Computed values

tetragonal PbTiO3 (100) with a SrPd2 (111) overlayer
functional: r2SCAN+rVV10 with HSE06 band edges
remark: this method failed a lab check: a barrier's change between two metals on one substrate
ΦBn: 0.28 eV
ΦBp: 2.58 eV

Pnma P2O5(100) on Pm-3m SrZrO3(110)
functional: r2SCAN+rVV10 with HSE06 band edges
valence band lineup (P2O5 measured from SrZrO3): -2.39 eV
conduction band lineup (P2O5 measured from SrZrO3): 0.37 eV

YCoGa in Pnma, No. 62, (100) face, outermost layer Y, subsurface Co
functional: r2SCAN
isotropic part of the surface stress tensor (positive for tension): 1.3 N/m

C11H10F2O2 in P-1, No. 2
functional: r2SCAN+rVV10
hull distance: 220 meV per atom
cohesive energy (E_coh): 5.00 eV per atom
calculated density: 1.52 g/cc

H2HgNCl in Pmma, No. 51, ultrathin sheet, 2 layers
functional: SevenNet-0+D3(BJ) (machine-learned potential)
energy of cleavage: 1.18 J m⁻²

Bi2Te2O7 in C2/m, No. 12
functional: r2SCAN
modulus of rigidity (G): 21 GPa
elastic modulus (E): 52 GPa

Li5Ru4O12 in P2/m, No. 10
functional: r2SCAN
formation energy per atom: -1.52 eV per atom

Mg2Ga2Al3 in C2/m, (100) surface, 9.5 Å film
functional: LDA
remark: doubtful: it includes the strain energy of another functional's geometry
surface energy γ: 0.85 J m⁻²

GdBi2AuO6 in P2/m, No. 10
functional: r2SCAN
electron DOS effective mass: 1.1 m_e
Nc at 300 K: 2.8e+19 per cm³
ΔE to next CB (same spin): 0.99 eV
hole effective mass: 1.0 m_e
m*_DOS,h: 1.1 m_e
VB effective density of states at 300 K: 2.9e+19 per cm³

Cs4GeSe4 in P42/nmc
functional: r2SCAN+rVV10 shifted to the HSE06 gap
photon energy at which the direct absorption coefficient reaches 1 μm⁻¹: 3.22 eV
calculated energy difference ΔE (absorption onset minus band gap): 0.27 eV
photon energy at which the direct absorption coefficient reaches 10 μm⁻¹: 3.46 eV
direct contribution to the absorption coefficient at 589 nm: 0.00 per μm
ideal solar conversion efficiency of a 0.5 micron thick PV cell without phonon-assisted absorption: 2.9 %

face-centered cubic cobalt, (111) face
functional: r2SCAN
electron work function: 5.10 eV
expt.: Co (fcc, Fm-3m): work function = 5 eV

InGa7Se6S2 in P3m1, at 0.5 GPa
functional: r2SCAN+D3(BJ)
volume change: -1.736 %

Ni5GeP in P4/mmm, No. 123
functional: r2SCAN
bulk modulus B0: 211 GPa

HfIrGe in Pnma, No. 62
functional: r2SCAN
formation energy per atom: -0.90 eV per atom

rock-salt titanium nitride
functional: vdW-DF3-opt2
isotropic shear modulus: 198 GPa
polycrystalline Young's modulus E: 484 GPa
effective isotropic Poisson ratio: 0.225
second-order elastic constant C11: 630 GPa
second-order elastic constant C12: 125 GPa
second-order elastic constant C13: 125 GPa
expt.: shear modulus = 192 GPa (cubic), Young's modulus = 345 GPa, Poisson's ratio = 0.23 (298 K), C11 = 625 GPa (cubic), C12 = 165 GPa (cubic)

Mn3Pd20P6 in Fm-3m
functional: r2SCAN
remark: without LO-TO splitting
highest optical phonon frequency at Γ: 390 cm-1